Calculations on Mg7Ni3O10 (Fdd2) with r2SCAN yield a cell volume V (Z = 16) of 3002 Å³. With PBE, we obtain for PbTaSe2 (P-6m2) a cell volume V of 99.76 Å³, a number of atoms in the cell of 4 and a volume per atom of 24.94 Å³. Calculations on TiTaC (R3m) with MACE-MPA-0 (machine-learned potential) yield a cell volume V (hexagonal axes) of 121.3 Å³ and a number of atoms in the cell of 9. With MS2, we obtain for theta-Fe4Al13 (C2/m) a cell volume V of 1436 Å³, a number of formula units Z of 6 and a volume per atom of 14.08 Å³. With MS1, we obtain for Hg3ZnS4 (P-43m) a cell volume V of 196.3 Å³, a number of formula units Z of 1 and a volume per atom of 24.53 Å³. With r2SCAN, we obtain for V3BC2 (Cmcm) a cell volume V of 216.5 Å³ and a number of atoms in the cell of 24. With r2SCAN, we obtain for ZnBe2CrN4 (Pc) a cell volume V of 146.2 Å³ and a number of atoms in the cell of 16. With r²SCAN+D4, we obtain for Ti2Nb4N3Cl6 (C2/m) a cell volume V (Z = 2) of 497.7 Å³ and a volume per atom of 16.59 Å³.